Calculated properties

Compound; Theory; Stark shift of the gap [meV]
H|Si5|H at +0.5% strain with 17×10¹² electrons per cm²; VASP (PBE, rigid bands); -51